DFT results

CoGaCrO4 in P4122 by r²SCAN+U and HSE06 → highest thickness-shear piezoelectric coupling K² 0.0 %, maximum effective transverse piezoelectric coefficient e_31,f 0.00 C/m2, maximum energy harvesting figure of merit 0 GPa